With r²SCAN+rVV10, we obtain for cubic VN(100) on top of bcc Cs(100) an interface separation energy of 0.53 J/m2, a shortest interfacial contact distance of 2.97 Å and a Φ(VN) − Φ(Cs) of 1.73 eV.